First-principles data

Task: estimate the r²SCAN+rVV10 result for ZrS2 [R-3m].
Answer: shortest Zr–S bond length 2.57 Å

Task: estimate the DFT (r2SCAN) result for K5ClF4 [R-3m].
Answer: shortest K–F bond length 2.69 Å and shortest K–Cl bond length 3.03 Å